[r2SCAN+rVV10] alpha-potassium bifluoride (space group I4/mcm, tetragonal): cell volume V (16 atoms) = 206.7 Å³
[LDA] SnZnS2 (space group Pm, monoclinic): unit cell volume = 89.58 Å³, number of atoms in the cell = 4, volume per atom = 22.39 Å³
[PET-MAD-S 1.6 (machine-learned potential)] Mo2SnP (space group Pmn21, orthorhombic): unit cell volume = 136.6 Å³, number of atoms in the cell = 8, volume per atom = 17.08 Å³
[r²SCAN] Mg2Zn2S3Te (space group P3m1, trigonal): volume of the conventional unit cell = 187.2 Å³, number of formula units Z = 1, volume per atom = 23.39 Å³